DFT results

Zr15GeO32 (P1) | HSE06 | calculated energy band gap 5.21 eV
AgIn2AsS2 (I-4m2) | HSE06 with spin-orbit coupling | calculated energy band gap 0.76 eV
CaPtBi (F-43m) | r2SCAN+rVV10 | calculated energy band gap 0.00 eV
BaPdBi2 (Cmcm) | r2SCAN+rVV10 | calculated energy band gap 0.00 eV
Li3AgLu4Te8 (P-3m1) | SCAN | calculated energy band gap 1.16 eV
Sr3Th6Sn2Bi3Sb4 (P31m) | r2SCAN+rVV10 | calculated energy band gap 0.00 eV
zircon-type ScAsO4 (I41/amd) | GW (G₀W₀@r2SCAN) | calculated energy band gap 6.88 eV
CoSnSb (F-43m) | HSE06 | calculated energy band gap 0.00 eV
Ag4Cu2F9 (C2/c) | r2SCAN+U | calculated energy band gap 0.00 eV
Nd2MoO6 (I41/acd) | HSE06 (remark: 4f levels left out) | calculated energy band gap 3.85 eV
CuCd2GaS4 (P2), start: HSE06 | GW (G₀W₀@HSE06) | calculated energy band gap 1.31 eV
Sr2AlO3Br (P21/c) | HSE06 | calculated energy band gap 5.09 eV